Calculated properties

r²SCAN+U gives BaSr2Fe2O6 (I4/mmm) (at 300 K) a cubic forces at classical thermal displacements percent of harmonic of 16, a four phonon percent of heat carrying phonons scattering of 10 and a tunnelling percent of conductivity of 9.
DFT-r2SCAN gives strontium copper hafnium sulfide (Sr2Cu2HfS5) (C2/m, monoclinic) (T = 300 K) a cubic forces at classical thermal displacements percent of harmonic of 22, a four phonon percent of heat carrying phonons scattering of 14 and a tunnelling percent of conductivity of 12.
DFT-r2SCAN gives In2Ga3P3S3 (Pmm2, orthorhombic) (T = 300 K) a cubic forces at classical thermal displacements percent of harmonic of 17, a four phonon percent of heat carrying phonons scattering of 26 and a tunnelling percent of conductivity of 1.
DFT-r2SCAN predicts that AuAsO3 (C2/m, monoclinic) (T = 600 K) has a cubic forces at classical thermal displacements percent of harmonic of 18, a four phonon percent of heat carrying phonons scattering of 15 and a tunnelling percent of conductivity of 4.
DFT-r2SCAN gives Ba4Nb2TeO12 (R3m, rhombohedral) (T = 600 K) a cubic forces at classical thermal displacements percent of harmonic of 21, a four phonon percent of heat carrying phonons scattering of 15 and a tunnelling percent of conductivity of 39.
DFT-r2SCAN predicts that inverse Heusler Fe2CoGe (T = 300 K) has a cubic forces at classical thermal displacements percent of harmonic of 16, a four phonon percent of heat carrying phonons scattering of 9 and a tunnelling percent of conductivity of 2.
DFT-r2SCAN predicts that potassium palladium fluoride (KPd2F5) (Pnma, orthorhombic) (T = 300 K) has a cubic forces at classical thermal displacements percent of harmonic of 24, a four phonon percent of heat carrying phonons scattering of 23 and a tunnelling percent of conductivity of 38.
r²SCAN+U gives orthorhombic Li3FeF6 (T = 300 K) a cubic forces at classical thermal displacements percent of harmonic of 21, a four phonon percent of heat carrying phonons scattering of 14 and a tunnelling percent of conductivity of 45.
r²SCAN+rVV10 gives potassium dysprosium chloride (KDy2Cl7) (P2_1/c, monoclinic) (T = 300 K) a cubic forces at classical thermal displacements percent of harmonic of 20, a four phonon percent of heat carrying phonons scattering of 26 and a tunnelling percent of conductivity of 51.
r²SCAN+rVV10 gives GdSI (Pmmn, orthorhombic) (T = 600 K) a cubic forces at classical thermal displacements percent of harmonic of 27, a four phonon percent of heat carrying phonons scattering of 38 and a tunnelling percent of conductivity of 10.
DFT-r2SCAN gives BaSiTeO6 (P-31c) (at 300 K) a cubic forces at classical thermal displacements percent of harmonic of 11, a four phonon percent of heat carrying phonons scattering of 4 and a tunnelling percent of conductivity of 3.
DFT-r2SCAN gives copper ruthenium fluoride (CuRuF6) (P-1, triclinic) (T = 300 K) a cubic forces at classical thermal displacements percent of harmonic of 19, a four phonon percent of heat carrying phonons scattering of 13 and a tunnelling percent of conductivity of 5.
DFT-r2SCAN gives KHC3O2 (P2_1/c, monoclinic) (T = 300 K) a cubic forces at classical thermal displacements percent of harmonic of 13.
DFT-r2SCAN predicts that cadmium beryllium selenide (CdBeSe2) (I-42d, tetragonal) (T = 300 K) has a cubic forces at classical thermal displacements percent of harmonic of 20, a four phonon percent of heat carrying phonons scattering of 11 and a tunnelling percent of conductivity of 2.
r²SCAN+rVV10 predicts that Ac2SiI2 (R-3m, rhombohedral) (T = 600 K) has a cubic forces at classical thermal displacements percent of harmonic of 30, a four phonon percent of heat carrying phonons scattering of 18 and a tunnelling percent of conductivity of 6.
DFT-r2SCAN gives Ba2GeS3F2 (Pnma, orthorhombic) (T = 300 K) a cubic forces at classical thermal displacements percent of harmonic of 20, a four phonon percent of heat carrying phonons scattering of 6 and a tunnelling percent of conductivity of 7.
DFT-r2SCAN gives strontium erbium sulfide (SrEr2S4) (Pnma, orthorhombic) (T = 300 K) a cubic forces at classical thermal displacements percent of harmonic of 18, a four phonon percent of heat carrying phonons scattering of 7 and a tunnelling percent of conductivity of 7.
DFT-r2SCAN predicts that Na2SeO4 (Fddd, orthorhombic) (T = 300 K) has a cubic forces at classical thermal displacements percent of harmonic of 17 and a tunnelling percent of conductivity of 22.
DFT-r2SCAN gives potassium terbium copper sulfide (KTb2CuS4) (Cmcm, orthorhombic) (T = 600 K) a cubic forces at classical thermal displacements percent of harmonic of 29, a four phonon percent of heat carrying phonons scattering of 21 and a tunnelling percent of conductivity of 13.
r²SCAN+U gives Co3O2F4 (P21/c) (at 300 K) a cubic forces at classical thermal displacements percent of harmonic of 19, a four phonon percent of heat carrying phonons scattering of 7 and a tunnelling percent of conductivity of 8.
DFT-r2SCAN predicts that Sc7BCl12 (R3) (at 300 K) has a cubic forces at classical thermal displacements percent of harmonic of 20, a four phonon percent of heat carrying phonons scattering of 5 and a tunnelling percent of conductivity of 9.
r²SCAN+U gives olivine LiNiAsO4 (T = 300 K) a cubic forces at classical thermal displacements percent of harmonic of 15, a four phonon percent of heat carrying phonons scattering of 8 and a tunnelling percent of conductivity of 10.
DFT-r2SCAN predicts that lanthanum magnesium palladium oxide (La2MgPdO6) (P2_1/c, monoclinic) (T = 600 K) has a cubic forces at classical thermal displacements percent of harmonic of 21, a four phonon percent of heat carrying phonons scattering of 11 and a tunnelling percent of conductivity of 22.
DFT-r2SCAN gives silver cobalt chromium selenide (AgCoCr4Se8) (F-43m, cubic) (T = 600 K) a cubic forces at classical thermal displacements percent of harmonic of 27, a four phonon percent of heat carrying phonons scattering of 12 and a tunnelling percent of conductivity of 7.
DFT-r2SCAN gives ZnSe2O5 (Pbcn, orthorhombic) (T = 300 K) a cubic forces at classical thermal displacements percent of harmonic of 16, a four phonon percent of heat carrying phonons scattering of 10 and a tunnelling percent of conductivity of 22.
DFT-r2SCAN predicts that BaMgO2 (P3121) (at 300 K) has a cubic forces at classical thermal displacements percent of harmonic of 17, a four phonon percent of heat carrying phonons scattering of 7 and a tunnelling percent of conductivity of 10.
DFT-r2SCAN gives yttrium manganese sulfide (Y2MnS4) (Fd-3m, cubic) (T = 300 K) a cubic forces at classical thermal displacements percent of harmonic of 19, a four phonon percent of heat carrying phonons scattering of 8 and a tunnelling percent of conductivity of 3.
r²SCAN+rVV10 gives AgAlSiSe4 (I-4, tetragonal) (T = 300 K) a cubic forces at classical thermal displacements percent of harmonic of 18, a four phonon percent of heat carrying phonons scattering of 14 and a tunnelling percent of conductivity of 4.
DFT-r2SCAN predicts that ordered BeSnAs1.5P0.5 (C2, monoclinic) (T = 300 K) has a cubic forces at classical thermal displacements percent of harmonic of 16, a four phonon percent of heat carrying phonons scattering of 6 and a tunnelling percent of conductivity of 0.00.
DFT-r2SCAN gives Mg2Si5N8 (Cc, monoclinic) (T = 600 K) a cubic forces at classical thermal displacements percent of harmonic of 16, a four phonon percent of heat carrying phonons scattering of 14 and a tunnelling percent of conductivity of 26.
DFT-r2SCAN predicts that CsIn3 (I-4m2) (at 300 K) has a cubic forces at classical thermal displacements percent of harmonic of 23, a four phonon percent of heat carrying phonons scattering of 12 and a tunnelling percent of conductivity of 19.
r²SCAN+rVV10 gives bismuth aluminum oxide (BiAlO3) (R-3, rhombohedral) (T = 300 K) a cubic forces at classical thermal displacements percent of harmonic of 14, a four phonon percent of heat carrying phonons scattering of 2 and a tunnelling percent of conductivity of 2.